DFT results

formula, symmetry, system, method, electronic heat capacity coefficient γ [mJ/(mol K²)]
Rh3Mg2In, "P-3m1, No. 164", -, PBEsol+DMFT, 6.390
Ru4FeIr4, I4/mmm, "(101) surface, 6.8 Å film", PBEsol+DMFT, 62.406
Ni4In, "Imma, No. 74", -, PBEsol+DMFT, 37.660
Ru2Si3 (diruthenium trisilicide), "I4/mmm, No. 139", -, PBEsol+DMFT, 19.520
V2GaC, "R3m, No. 160", -, PBEsol+DMFT, 5.920
FeTi2Si2, "C2/m, No. 12", -, PBEsol+DMFT, 7.215
MgTi, "P4/nmm, No. 129", -, PBEsol+DMFT, 4.056
CrMoP2, "P-6m2, No. 187", "superlattice, 2/2 stacking", PBEsol+DMFT, 6.096
MnFe6Al5, "Cmmm, No. 65", -1% biaxial strain parallel to (001), PBEsol+DMFT, 138.5
Ta2VC2Si, I4mm, -, PBEsol+DMFT, 5.922
TiTe3 (titanium tritelluride), "P4/mmm, No. 123", -, PBEsol+DMFT, 90.76
VCo, "Pm-3m, No. 221", +1.5% [111] uniaxial strain, PBEsol+DMFT, 26.28